rhombohedral AlVO₃ (100) surface in R3̄, no. 148, on: anion, u: V 3
functional: r2SCAN+U with 3 eV on V
energy of adsorption Ead of H bound to an anion: -0.36 eV